Simulation summary

formula & symmetry & functional & bulk modulus B [GPa] \\
\hline
barium aluminum tantalate & Fm-3m, cubic & SevenNet-0+D3(BJ) (machine-learned potential) & 160 \\
La2Ir4CuSn3 & P-4m2 & r2SCAN & 137 \\